YPd2Al [Fm-3m]; DFT-r2SCAN; dω/dP of the highest-frequency Γ-point mode 3.51 cm⁻¹ per GPa; Gruneisen parameter of the highest-frequency Gamma-point phonon 1.89; pressure derivative of the highest Raman-active phonon frequency 2.87 cm⁻¹ per GPa; min. mode Gruneisen parameter at Γ (wavenumbers over 50 cm⁻¹) 1.89; hydrostatic bulk modulus 120 GPa; highest Γ-point phonon frequency without LO–TO splitting 224 1/cm
ScSbO4 [Cmmm]; DFT-r2SCAN; dω/dP of the highest-frequency Γ-point mode 5.71 cm⁻¹ per GPa; Gruneisen parameter of the highest-frequency Gamma-point phonon 1.38; pressure derivative of the highest Raman-active phonon frequency 5.71 cm⁻¹ per GPa; min. mode Gruneisen parameter at Γ (wavenumbers over 50 cm⁻¹) -5.41; hydrostatic bulk modulus 187 GPa; highest Γ-point phonon frequency without LO–TO splitting 772 1/cm
Ta2NiH [I4/mcm]; DFT-r2SCAN; dω/dP of the highest-frequency Γ-point mode 6.08 cm⁻¹ per GPa; Gruneisen parameter of the highest-frequency Gamma-point phonon 1.10; pressure derivative of the highest Raman-active phonon frequency 5.92 cm⁻¹ per GPa; min. mode Gruneisen parameter at Γ (wavenumbers over 50 cm⁻¹) 1.07; hydrostatic bulk modulus 236 GPa; highest Γ-point phonon frequency without LO–TO splitting 1308 1/cm